Calculated properties

CaFe3O(PO4)3 (P21/m)
functional: r²SCAN+U
rms displacement u_rms of P along [100] at T = 298 K: 0.079 angstrom
P rms displacement from equilibrium along b, ⟨u_b²⟩^(1/2), at 298 K: 0.064 angstrom
u_rms of P along c at 298 K: 0.068 angstrom
rms displacement u_rms of O along [100] at T = 298 K: 0.104 angstrom
O rms displacement from equilibrium along b, ⟨u_b²⟩^(1/2), at 298 K: 0.094 angstrom
u_rms of O along c at 298 K: 0.094 angstrom